We ran DFT (PBEsol) on cubic Lu3Al [Pm-3m] and found that its volume of the unit cell (Z = 1) is 95.54 Å³. When triclinic TiCu3Si3 [P-1] is calculated with DFT (r2SCAN), the unit cell volume is 361.2 Å³, the number of formula units Z is 4 and the volume per atom is 12.90 Å³.